compound & symmetry & functional & result \\
\hline
orthorhombic La$_3$Mg$_4$Cu$_4$ & Immm & DFT-r2SCAN & mean Bader charge (La) 1.20 e; mean Bader charge (Mg) 1.28 e; mean Bader charge (Cu) -2.19 e \\
tetragonal BaLa$_5$Zn$_4$ & P4/mmm & DFT-r2SCAN & mean Bader charge (Ba) 0.44 e; mean Bader charge (La) 0.88 e; mean Bader charge (Zn) -1.21 e \\
tetragonal Mn$_2$Ni & I4$_1$/amd & DFT-r2SCAN & mean Bader charge (Mn) 0.32 e; mean Bader charge (Ni) -0.64 e \\
tetragonal Mg$_2$Co$_5$NiB$_2$ & P4/mbm & DFT-r2SCAN & mean Bader charge (Mg) 1.61 e; mean Bader charge (Co) -0.35 e; mean Bader charge (Ni) -0.30 e; mean Bader charge (B) -0.60 e \\